With r2SCAN+rVV10, we obtain for Pu2AsCl2 (space group P-3m1) a formation energy from the elements of -1.94 eV atom⁻¹.

Calculations on CoTiP (space group Pnma) with r2SCAN + spin-orbit coupling (remark: The undoped crystal's own electrons and holes change the coefficient by 10 μV/K or more up to 10²¹ per cm³ at 300 K, up to 10²¹ at 600 K and up to 10²¹ at 900 K, and the second set's often at heavier doping and lower temperature too. Those values, of which some even have their sign reversed, hang on the overlap, and on giving electrons and holes the same relaxation time. r2SCAN can close a real gap. HSE06 gives these bands no gap) yield a Seebeck tensor component S_cc at 300 K without doping of -32 μV/K, a Seebeck tensor component S_cc at 600 K without doping of -33 μV/K and a Seebeck tensor component S_cc at 900 K without doping of -28 μV/K.

With r2SCAN + spin-orbit coupling, we obtain for Sn2Ni9Cr (space group P4/mmm) a spin magnetization μ₀M of 0.15 T.

With r2SCAN, we obtain for Cu3BiSe4 (space group Pmn21) (for T = 300 K) (remark: metallic, and in good metals electrons carry most of the heat; the lattice part leaves out scattering by electrons, so may be too high) a lattice thermal conductivity along the a axis of 1.4 W m-1 K-1, a lattice thermal conductivity κ_l in the b direction of 1.1 W m-1 K-1 and a κ_lat (c axis) of 1.4 W m-1 K-1.

Calculations on Ag2HgSnSe4 (space group Pmn21) with HSE06 + spin-orbit coupling yield a m_e* of 0.08 m₀.

Calculations on In2AgLiTe4 (space group I-42m) with r2SCAN+rVV10 shifted to the HSE06 gap yield a computed energy difference ΔE (absorption onset minus band gap) of 0.08 eV, a photon energy at which the direct absorption coefficient reaches 10 μm⁻¹ of 2.27 eV, a coefficient of direct absorption for 589 nm light of 6.8 per μm and an ideal solar cell efficiency for a 0.5 μm thick absorber with direct absorption only of 30.1 %.

With r2SCAN+rVV10, we obtain for the tetragonal niobium dioxide (100)/orthorhombic lead zirconate (011) interface a W_sep of 1.41 J m-2, a d_min (film–substrate) of 1.95 Å and an interface dipole Δ of 0.13 eV.

Calculations on Cu2Fr3Br7 (space group I4/mmm) with r2SCAN+rVV10 yield a plasma frequency of 2.02 eV, a Fermi velocity v_F (rms) of 4.59 ×10⁵ m/s, a bulk resistivity × electron mean free path of 56.0 ×10⁻¹⁶ Ω m², a smallest principal plasma frequency of 0.18 eV, a largest principal value of ω_p of 2.47 eV and a best-axis ρλ of 37.5 ×10⁻¹⁶ Ω m².

With PBEsol, we obtain for MoRuNi2 (space group Pmm2) a bulk resistivity at room temperature of 24.3 μΩ·cm.

Calculations on Zn7Au2Pt (space group P3m1) with r2SCAN yield a modulus of rigidity of 12.5 GPa, an E-modulus of 36.1 GPa, a Poisson's ratio (μ) of 0.44, a volumetric mass density of 10.5 g cm⁻³, a bulk modulus (K) of 107 GPa and a universal elastic anisotropy (A_U) of 4.7.

Calculations on ZnRhNi2 (space group I4/mmm) with r2SCAN yield a real permittivity ε′ at 633 nm of -13 and an Im(ε) at 633 nm of 32.

With r2SCAN, we obtain for FeAg2F6 (space group C2/m) a mean atomic spin moment of iron including its induced spin density of 3.98 μ_B.